Computed values

## ilmenite AgSbO3 [R-3]
DFT-LDA results
remark: doubtful: it relaxed to a cell whose proportions differ from the given one's by over 8%
volume of the conventional unit cell (hexagonal axes, 30 atoms): 396.3 Å³

## Cd3Se2Te [Cmc21]
DFT (PBEsol) results
volume of the unit cell (Z = 4): 723.2 Å³
volume per atom: 30.13 Å³

## Sc$_7$Co$_2$S$_2$ [Imm2, #44]
r2SCAN meta-GGA results
unit cell volume: 405.3 Å³
number of formula units Z: 2
volume per atom: 18.42 Å³

## CuSbF$_2$I$_2$ [P4mm, #99]
DFT-LDA results
unit cell volume (6 atoms): 130.1 Å³

## Mg$_2$Al$_2$S$_3$Te$_2$ [P$\bar{3}$m1, #164]
HSE06+D3 results
conventional cell volume: 215.5 Å³
number of formula units Z: 1

## Co$_2$NiAl$_3$ [Cmmm, #65]
DFT (PBEsol) results
unit-cell volume (12 atoms): 137.4 Å³

## LaY$_3$Bi$_4$ [Cmmm, #65]
r2SCAN+rVV10 results
cell volume V: 519.2 Å³
number of formula units Z: 2
volume per atom: 32.45 Å³

## In5AlP4As2 [Cm]
r2SCAN meta-GGA results
unit-cell volume (24 atoms): 615.1 Å³

## Ti$_2$PtPdSi$_4$ [Pm, #6]
r2SCAN meta-GGA results
unit-cell volume (8 atoms): 117.9 Å³

## SnGe [P6$_3$/mmc, #194]
PET-OMat-S (machine-learned potential) results
unit cell volume: 101.5 Å³
number of formula units Z: 2

## K$_8$(BO$_3$)$_2$(O$_2$) [C2/m, #12]
r2SCAN+rVV10 results
unit-cell volume: 634.3 Å³
number of formula units Z: 2
volume per atom: 17.62 Å³

## VCrIr$_6$ [P4/mmm, #123]
DFT-LDA results
conventional cell volume: 106.5 Å³
number of formula units Z: 1

## K$_2$AgAuH$_6$ [I4/mmm, #139]
r2SCAN meta-GGA results
unit-cell volume (Z = 2): 286.1 Å³

## AuGaSTe [R3m, #160]
DFT (PBE) results
conventional cell volume (hexagonal axes, 12 atoms): 321.8 Å³

## Ta3V2Ni [Cmmm]
r2SCAN meta-GGA results
conventional cell volume (Z = 2): 182.3 Å³

## La$_5$Pb$_3$ [P6$_3$/mcm, #193]
DFT (PBE) results
conventional cell volume: 568.3 Å³
number of formula units Z: 2